formula	theory	result
R-3m Y2C(10-14) on Cmcm ZrSi2(010)	r²SCAN+rVV10	shortest distance across 2.30 Å
Cmc21 MoP2(010) on Pca21 ZrO2(100)	r²SCAN+rVV10	shortest distance across 1.63 Å; interface dipole 1.01 eV
orthorhombic BaTiO3 (100)/tetragonal SrWO4 (001)	r²SCAN+rVV10	shortest distance across 2.25 Å
L21 Co2FeAl (110)/perovskite YScO3 (001)	r²SCAN+rVV10	shortest distance across 1.93 Å; interface dipole 1.37 eV
P42/mnm MoO2(100) on R-3c PrAlO3(10-14)	r²SCAN+rVV10	shortest distance across 1.89 Å; interface dipole 1.82 eV
tetragonal GeO2 (110)/cubic C (110)	r²SCAN+rVV10	shortest distance across 1.38 Å
Pm-3m LaZn(100) on P4/n SrBr2(001)	r²SCAN+rVV10	shortest distance across 2.61 Å; interface dipole 0.19 eV
orthorhombic YGe3 (010)/cubic La (110)	r²SCAN+rVV10	shortest distance across 2.94 Å; contact potential 2.22 eV
Ia-3d Y3Al5O12(110) on Imma BaPbO3(001)	r²SCAN+rVV10	shortest distance across 1.76 Å
cubic ZrB12 (110)/orthorhombic Na2S5 (011)	r²SCAN+rVV10	shortest distance across 1.81 Å; interface dipole -0.311 eV
β-Mo2N (001)/rhombohedral Sb2TeSe2 (0001)	r²SCAN+rVV10	shortest distance across 2.83 Å
marcasite-type NiSb2 (110)/orthorhombic PbZrO3 (100)	r²SCAN+rVV10	shortest distance across 1.93 Å; interface dipole 0.66 eV